First-principles data

crystal  symmetry  functional  result
Fe₂S₃  No. 148  DFT (PBEsol)  unit cell volume (hexagonal axes) 411.2 Å³; number of formula units Z 6; volume per atom 13.71 Å³
Cl₄LiSc  No. 10  PET-OMAD-S+D3(BJ) (machine-learned potential)  unit cell volume 125.9 Å³; number of formula units Z 1
O₄SnTi  No. 119  mBEEF  unit cell volume (Z = 2) 152.1 Å³; volume per atom 12.67 Å³
G-phase Fe₁₆Nb₆Si₇  -  DFT (r2SCAN)  unit cell volume (116 atoms) 1473 Å³
Pd₄Pt  No. 69  DFT (r2SCAN)  unit cell volume 299.5 Å³; number of atoms in the cell 20
CaPt₃Si₆Sr₂  No. 12  TM  unit cell volume (24 atoms) 472.0 Å³; volume per atom 19.67 Å³
Cu₅Pt  No. 123  SG4  unit cell volume 72.40 Å³; number of atoms in the cell 6
Co₃Ni  No. 44  DFT (PBEsol)  unit cell volume (8 atoms) 82.77 Å³
BaPd₂Sn₂  No. 12  DFT (PBEsol)  unit cell volume (Z = 2) 244.7 Å³
Cs2FeCdGe6N6  Fm-3m  DFT (PBE)  unit cell volume 1977 Å³; number of formula units Z 4; volume per atom 30.89 Å³
Pt₅TaTi₆  No. 10  DFT (r2SCAN)  unit cell volume (12 atoms) 189.8 Å³; volume per atom 15.82 Å³
AlI₆InNa₄  No. 12  DFT-LDA  unit cell volume 791.6 Å³; number of formula units Z 2